Simulation summary

With r2SCAN meta-GGA, we obtain for tetragonal ZnPt6Mo (space group P4/mmm) a bulk modulus of 256 GPa.

Calculations on holes in the valence band of monoclinic GaCuSeS (space group Cc) with r2SCAN+SOC (remark: The undoped crystal's own electrons and holes change the coefficient by 10 μV/K or more up to 10¹⁸ per cm³ at 900 K, and the second set's often at heavier doping and lower temperature too. Those values hang on the gap, and on giving electrons and holes the same relaxation time. r2SCAN usually makes a gap too narrow. HSE06 gives these bands a gap of 1.72 eV) yield a Seebeck coefficient at 300 K (doping 1e+18 per cm³) of 475 μV/K, a Seebeck coefficient at 300 K (doping 1e+19 per cm³) of 284 μV/K, a Seebeck coefficient at 300 K (doping 1e+20 per cm³) of 136 μV/K and a Seebeck coefficient at 300 K (doping 1e+21 per cm³) of 72 μV/K.

With r2SCAN meta-GGA, we obtain for cubic LuAgRb2F6 (space group Fm-3m) a volume of 18.4 Å³ per atom.

With r2SCAN meta-GGA, we obtain for a (001)-oriented surface of CuAu-I ordered In0.5Ga0.5As (space group P-4m2) a surface energy of 0.77 J/m².

With r2SCAN+rVV10, we obtain for Ca6Se5 (space group C2/m) (at 300 K) a frequency below which heat is carried (50%) of 59 cm-1 and a frequency below which heat is carried (90%) of 121 cm-1.

With r2SCAN+rVV10, we obtain for tetragonal Nb3S2 (space group I4/mmm) a bulk modulus of 83 GPa.

With r2SCAN meta-GGA, we obtain for Hf2ZrZn3 (space group P4/mmm) a unscreened plasma energy of free electrons of 2.19 eV, a least unscreened plasma energy over polarisations of 2.05 eV, a lowest plasmon of 15.85 eV, a sunlight absorbed by an opaque piece of 44 %, a daylight through a 10 nm film of 17 % and a width of hyperbolic range of 0.00 eV.

Calculations on ScRh2Al (space group P4/mmm) with r2SCAN meta-GGA yield a states at the Fermi level per eV per atom of its element (Sc 3d) of 0.15, a states at the Fermi level per eV per atom of its element (Rh 4d) of 0.10 and a states at the Fermi level per eV per atom of its element (Al 3p) of 0.14.

Calculations on tetragonal Au2LaGe2 (space group P4/nmm) with HISS yield a density of states within about 0.4 eV of the Fermi level of 0.279 states/eV per atom.

With r2SCAN+rVV10 with HSE06 band edges, we obtain for P-3m1 SnS2(0001) on C2/m As2Te3(001) a valence offset (film less substrate) of -1.85 eV and a conduction offset (film less substrate) of -0.232 eV.

Calculations on sodium-site europium in orthorhombic AuNa2Sb (space group Cmcm) with r2SCAN+rVV10 with HSE06 band edges (remark: further charges may be stable) yield a unpaired electrons (charge +1) of 7.

With GGA-PBEsol, we obtain for rhombohedral CrVTi3N5 (space group R3m) ((0001) plane strained biaxially by +2%) a lattice constant a of 3.013 Å, a lattice constant c of 34.88 Å, a density of 5.751 g/cm³, a mean distance to the nearest neighbour of 2.082 Å, a shortest distance from Ti to its first shell of neighbours of 2.094 Å and a longest distance from Ti to its first shell of neighbours of 2.127 Å.

With HSE06 hybrid DFT, we obtain for cubic OsSmBa2O6 (space group Fm-3m) (remark: 4f levels left out) a calculated least direct gap of 2.14 eV.

With HSE06 hybrid DFT, we obtain for trigonal TiHf2Cu6As6 (space group P-31m) a calculated band gap of 0.00 eV.

Calculations on monoclinic Na6W6O25Se2 (space group C2) with r2SCAN meta-GGA yield a distance to the next valence band of 0.00 eV.

Calculations on SrPb3Br8 (space group R-3m) with r2SCAN+SOC yield a valence spin splitting of 0.00 meV, a valence spin splitting coefficient α of 0.00 eV Å, a conduction spin splitting of 0.00 meV and a conduction spin splitting coefficient α of 0.00 eV Å.

With optB88-vdW, we obtain for a (110)-oriented surface of cubic TcCs2Br6 (space group Fm-3m) (7.4 Å thin film) a density of states within about 0.2 eV of the Fermi level of 1.642 states/eV per atom.

Calculations on a freestanding sheet of tetragonal V2S (space group P4/nmm) (N = 2 layers) with rVV10 yield a cleavage energy of 0.64 J/m².

With r2SCAN meta-GGA, we obtain for cubic ordered Sn0.125Ge0.875 (space group P-43m) a density of 5.35 g/cm³, an energy above competing phases of 35 meV/atom, a cohesive energy of 3.77 eV/atom and a states at Fermi level of 0.01 per eV per atom.

Calculations on K4SnSiSe6 (space group P1) with r2SCAN+rVV10 yield an electrons per atom (filled shells, Se 4p) of 4.8 and a band centre from the valence band top (filled shells, Se 4p) of -1.40 eV.

Calculations on VCr3Al (space group Cm) with r2SCAN+SOC yield an orbital moments (spins along b, V) of -0.020 μB.

Calculations on orthorhombic NiPrB2 (space group Amm2) with MACE-MPA-0 (machine-learned potential) (remark: not the ground state; doubtful: it relaxed to a cell whose proportions differ from the given one's by over 8%) yield a lowest optical phonon at the zone centre (negative if imaginary) of 117.6 cm⁻¹.

With r2SCAN+SOC, we obtain for holes in Ca6ZrS8 (space group Fm-3m) a Seebeck coefficient at 900 K (doping 1e+18 per cm³) of 748 μV/K, a Seebeck coefficient at 900 K (doping 1e+19 per cm³) of 549 μV/K, a Seebeck coefficient at 900 K (doping 1e+20 per cm³) of 353 μV/K and a Seebeck coefficient at 900 K (doping 1e+21 per cm³) of 168 μV/K.

With rMS-RPBEl, we obtain for a (100)-oriented surface of tetragonal InLa4Te3 (space group I4/mmm) (16.0 Å thin film) a work function of 2.90 eV.